{"compound": "MoRu2V5", "space_group": "I4/mmm, No. 139", "method": "r²SCAN", "computed Eg [eV]": 0.00}
{"compound": "Ti6PtBi", "space_group": "Pm-3", "method": "r²SCAN", "density of states at the Fermi energy including spin-orbit interaction [per eV per atom]": 0.69}
{"compound": "IrNiP", "space_group": "Pnma, No. 62", "system": "spin-orbit: if heavy", "method": "the Boltzmann equation for a metal (r2SCAN, scaled by Ziman's formula, with PBEsol's spin-orbit correction)", "electrical resistivity due to phonon scattering at 77 K in the Ziman approximation, using r2SCAN with any correction for spin-orbit interaction [μΩ-cm]": 8.40}
{"compound": "C3In2Zr5(0001) slab", "space_group": "R-3m, No. 166", "method": "the study of adsorption in BEEF-vdW (on RPBE's structures)", "BEEF-vdW ensemble standard deviation of the CO adsorption energy [eV]": 0.25}